Computed values

Calculations on Co7Ge3 (cobalt germanide) (C2/m, no. 12) with r2SCAN yield a volume of the unit cell of 230.4 Å³ and a number of atoms in the cell of 20.
With HSE06, we obtain for Au2Sb (gold antimonide) (Fm-3m, no. 225) a volume of the unit cell (Z = 4) of 274.3 Å³.
With PET-OMat-S (machine-learned potential), we obtain for Nb2Cr2C3Si (P3m1, no. 156) a volume of the unit cell (16 atoms) of 180.4 Å³.
With optB88-vdW, we obtain for SnBiF (P3m1) a volume of the unit cell of 70.30 Å³ and a number of atoms in the cell of 3.
With r2SCAN+D3(BJ), we obtain for GeSi5C6 (P-4m2, no. 115) a volume of the unit cell of 125.8 Å³ and a number of atoms in the cell of 12.
Calculations on pseudowollastonite-type strontium germanate (C2/c, no. 15) with r2SCAN+rVV10 yield a volume of the unit cell of 945.0 Å³ and a number of atoms in the cell of 60.
With r2SCAN, we obtain for ScNb2Pd intermetallic (P4mm, no. 99) a volume of the unit cell of 1438 Å³, a number of formula units Z of 20 and a volume per atom of 17.97 Å³.
Calculations on C12H9BrN2 (P-1, no. 2) with r2SCAN+rVV10 yield a volume of the unit cell (48 atoms) of 493.9 Å³ and a volume per atom of 10.29 Å³.
Calculations on Ga2Al3As5 (gallium aluminum arsenide) (C2, no. 5) with r2SCAN yield a volume of the unit cell of 456.7 Å³ and a number of atoms in the cell of 20.
Calculations on FeCo3 intermetallic (R-3m, no. 166) with r2SCAN yield a volume of the unit cell (hexagonal axes, Z = 3) of 133.3 Å³.
Calculations on Ba2SrCa intermetallic (Cmmm, no. 65) with r2SCAN yield a volume of the unit cell of 451.4 Å³ and a number of atoms in the cell of 8.
Calculations on RbYIn2I6 (R3) with PBEsol yield a volume of the unit cell (hexagonal axes) of 1360 Å³ and a number of formula units Z of 3.
Calculations on TiWMo2Si8 (titanium tungsten molybdenum silicide) (P4/mmm, no. 123) with HISS yield a volume of the unit cell of 158.9 Å³ and a number of atoms in the cell of 12.
Calculations on ZnCuRhY3Mg3 (P-62c, no. 190) with PET-OMat-S (machine-learned potential) yield a volume of the unit cell of 388.5 Å³ and a number of formula units Z of 2.
Calculations on MnNi2Ga2 intermetallic (P-3m1, no. 164) with r2SCAN yield a volume of the unit cell (Z = 1) of 68.70 Å³ and a volume per atom of 13.74 Å³.
With HSE06, we obtain for AlTeI (Pnnm, no. 58) a volume of the unit cell of 516.7 Å³ and a number of atoms in the cell of 12.
Calculations on K2NaIrH6 (potassium sodium iridium hydride) (Fm-3m, no. 225) with PBEsol yield a volume of the unit cell of 510.9 Å³ and a number of atoms in the cell of 40.
Calculations on Sb2SeTe2 (P21/m) with PET-MAD-S 1.6+D3(BJ) (machine-learned potential) yield a volume of the unit cell (10 atoms) of 309.3 Å³.
Calculations on InGaAlSb3 (indium gallium aluminum antimonide) (P3m1, no. 156) with PET-MAD-S 1.6 (machine-learned potential) yield a volume of the unit cell of 186.6 Å³ and a number of formula units Z of 1.
With LDA, we obtain for CrBr3 (R-3) a volume of the unit cell (hexagonal axes, 24 atoms) of 593.6 Å³.
Calculations on K5CoSeO2 (P4/mmm) with PBEsol yield a volume of the unit cell of 241.0 Å³ and a number of formula units Z of 1.
With r2SCAN+D3(BJ), we obtain for 2H-niobium diselenide a volume of the unit cell of 133.8 Å³ and a number of formula units Z of 2.
Calculations on RbAu2SbP2 (C2/c) with r2SCAN+rVV10 yield a volume of the unit cell of 592.6 Å³ and a number of formula units Z of 4.
With PBE, we obtain for Ba2OBr2 (Cmmm) a volume of the unit cell (Z = 2) of 320.5 Å³.